formula; space group; theory; bulk modulus [GPa]
ordered GaP0.8Sb0.2; Cm, monoclinic; PBEsol; 76
Ca2 Ga1 Si1; P21/m, monoclinic; r2SCAN; 49
Ca3 Y1 Zn4; P4/mmm, tetragonal; r2SCAN; 42
Cr4 V1; I4/m, tetragonal; r2SCAN; 117